HSE06 run on rutile SnO2, complex of a Sn vacancy and a substitutional F impurity at the O site (remark: F_O–v_Sn(+2) can rearrange into a lower defect; the host may rearrange around F_O–v_Sn(+2); a lower state of F_O–v_Sn(+2) may be missing; F_O–v_Sn can rearrange into a lower defect) finished: net spin moment at charge +2 = 3 μB
r²SCAN run on Ca2PdGa5 (#63) finished: bare plasma frequency ωpl = 3.34 eV, RMS Fermi velocity = 5.54 ×10⁵ m/s, resistivity–mean free path product (ρλ) = 26.8 ×10⁻¹⁶ Ω m², ħω_p,min = 2.55 eV, largest intraband plasma frequency = 4.13 eV, ρ0λ along the best axis = 18.4 ×10⁻¹⁶ Ω m²
r²SCAN run on Au8Ga2Sn (#12), Sn-119 Moessbauer spectrometry finished: isomer shift (IS) at the Sn site relative to CaSnO3 or SnO2 = 2.24 mm/s, electric quadrupole splitting at the tin nucleus = -1.00 mm/s, Vzz at the Sn nucleus = 11.6 ×10²¹ V/m², (Vxx − Vyy)/Vzz at the Sn site = 0.53
r²SCAN run on TlSiP (R3m), on the lattice of AlSiP finished: mean nearest-neighbour distance = 2.303 Å, average Tl-site bond length (4 nearest neighbors) = 2.430 Å